r2SCAN predicts that Sr7Au3 (P63mc) has a convex hull distance ΔE_hull of 0.0 meV per atom, a cohesive energy of 2.82 eV per atom, a D(EF) of 0.70 per eV per atom, a bare electronic specific heat coefficient γ of 16.6 mJ/(mol K²), a volumetric mass density of 5.19 g/cc and an energy of formation including the spin-orbit interaction of -0.540 eV per atom.
r2SCAN gives Zr₂Rh₄Ga₃ (No. 12) a convex hull distance ΔE_hull of 81 meV per atom, a cohesive energy of 5.44 eV per atom, a D(EF) of 0.31 per eV per atom, a bare electronic specific heat coefficient γ of 6.48 mJ/(mol K²) and a volumetric mass density of 9.52 g/cc.
r2SCAN gives ZrTi₂Ni₃PdAs₄ (No. 6) a convex hull distance ΔE_hull of 32 meV per atom, a cohesive energy of 4.84 eV per atom, a D(EF) of 0.20 per eV per atom, a bare electronic specific heat coefficient γ of 5.2 mJ/(mol K²) and a volumetric mass density of 7.49 g/cc.
r2SCAN gives Ag2Au2Sn (P4/mbm) a convex hull distance ΔE_hull of 90 meV per atom, a cohesive energy of 3.17 eV per atom, a D(EF) of 0.29 per eV per atom, a bare electronic specific heat coefficient γ of 3.45 mJ/(mol K²), a volumetric mass density of 12.36 g/cc and an energy of formation including the spin-orbit interaction of 0.004 eV per atom.
r2SCAN gives Rh₃Ir (No. 65) a convex hull distance ΔE_hull of 6 meV per atom, a cohesive energy of 5.88 eV per atom, a D(EF) of 1.16 per eV per atom, a bare electronic specific heat coefficient γ of 10.96 mJ/(mol K²), a volumetric mass density of 15.04 g/cc and an energy of formation including the spin-orbit interaction of -0.023 eV per atom.
r2SCAN predicts that Ag₂ZnAl (No. 44) has a convex hull distance ΔE_hull of 31 meV per atom, a cohesive energy of 2.72 eV per atom, a D(EF) of 0.18 per eV per atom, a bare electronic specific heat coefficient γ of 1.72 mJ/(mol K²) and a volumetric mass density of 8.09 g/cc.
r2SCAN gives AuSnP2 (C2/m) a convex hull distance ΔE_hull of 30 meV per atom, a cohesive energy of 3.46 eV per atom, a D(EF) of 0.24 per eV per atom, a bare electronic specific heat coefficient γ of 2.28 mJ/(mol K²), a volumetric mass density of 7.50 g/cc and an energy of formation including the spin-orbit interaction of -0.098 eV per atom.
r2SCAN+rVV10 predicts that TiBi₄ (No. 124) has a convex hull distance ΔE_hull of 70 meV per atom, a cohesive energy of 3.07 eV per atom, a D(EF) of 0.68 per eV per atom, a bare electronic specific heat coefficient γ of 8.00 mJ/(mol K²), a volumetric mass density of 10.05 g/cc and an energy of formation including the spin-orbit interaction of -0.042 eV per atom.
r2SCAN gives Mg₂NiAg (No. 123) a convex hull distance ΔE_hull of 42 meV per atom, a cohesive energy of 2.87 eV per atom, a D(EF) of 0.34 per eV per atom, a bare electronic specific heat coefficient γ of 3.20 mJ/(mol K²) and a volumetric mass density of 5.62 g/cc.
r2SCAN predicts that Y₂Sc₂Ge₂N (No. 139) has a convex hull distance ΔE_hull of 0.0 meV per atom, a cohesive energy of 5.46 eV per atom, a D(EF) of 0.62 per eV per atom, a bare electronic specific heat coefficient γ of 10.15 mJ/(mol K²) and a volumetric mass density of 5.07 g/cc.
r2SCAN gives ZrAgAl (Cmcm) a convex hull distance ΔE_hull of 61 meV per atom, a cohesive energy of 4.36 eV per atom, a D(EF) of 0.44 per eV per atom, a bare electronic specific heat coefficient γ of 3.09 mJ/(mol K²) and a volumetric mass density of 6.79 g/cc.
r2SCAN+rVV10 gives CaSb (No. 189) a convex hull distance ΔE_hull of 0.0 meV per atom, a cohesive energy of 3.60 eV per atom, a D(EF) of 0.19 per eV per atom, a bare electronic specific heat coefficient γ of 0.88 mJ/(mol K²), a volumetric mass density of 4.18 g/cc and an energy of formation including the spin-orbit interaction of -1.091 eV per atom.